First-principles data

Crystal & Space group & Functional & Result \\
\hline
CuV$_{2}$F$_{12}$ & P$\bar{1}$ & PET-OMat-S+D3(BJ) (machine-learned potential) & unit cell volume (Z = 1) 196.1 Å³ \\
B$_{3}$GaN$_{4}$ & P3m1 & GFN1-xTB (tight binding) & unit cell volume (8 atoms) 58.24 Å³ \\
Zr$_{3}$AsTe$_{3}$ & R3m & r²SCAN+rVV10 & unit cell volume (hexagonal axes) 545.6 Å³; number of formula units Z 3 \\
ZrSi2C3 & Imm2 & SCAN+rVV10 & unit cell volume 144.8 Å³; number of formula units Z 2 \\
AgAl3 & Pm-3m & PET-OMAD-S (machine-learned potential) & unit cell volume 65.36 Å³; number of atoms in the cell 4 \\
Rb$_{3}$AuC$_{4}$N$_{4}$ & R3c & HISS+SOC & unit cell volume (hexagonal axes) 1652 Å³; number of atoms in the cell 72; volume per atom 22.94 Å³ \\
Zr$_{2}$GeO$_{6}$ & I4$_{1}$/a & DFT (r2SCAN) & unit cell volume (72 atoms) 779.0 Å³ \\
SrTeSe$_{2}$ & P4mm & PET-OMat-S (machine-learned potential) & unit cell volume 120.0 Å³; number of atoms in the cell 4; volume per atom 30.01 Å³ \\
Ba$_{3}$Ag$_{7}$In$_{2}$ & R$\bar{3}$m & DFT (PBEsol) & unit cell volume (hexagonal axes) 872.8 Å³; number of atoms in the cell 36 \\
CrB-type strontium monosilicide & - & DFT (r2SCAN) & unit cell volume (8 atoms) 221.4 Å³ \\
SrGa$_{3}$Al$_{4}$ & P4/mmm & DFT-LDA & unit cell volume 156.9 Å³; number of atoms in the cell 8 \\
L10 MnNi & - & DFT-LDA & unit cell volume (2 atoms) 22.62 Å³ \\
BiBeO(PO$_{4}$) & P3$_{1}$ & DFT (r2SCAN) & unit cell volume 278.9 Å³; number of atoms in the cell 24 \\
Mn$_{4}$NF$_{5}$ & Cmmm & r²SCAN+U & unit cell volume (Z = 2) 255.6 Å³ \\
ZrRuP2 & Pnma & r²SCAN+rVV10 & unit cell volume (16 atoms) 275.0 Å³ \\
Tc3Pd & P63/mmc & DFT (r2SCAN) & unit cell volume (Z = 2) 114.2 Å³ \\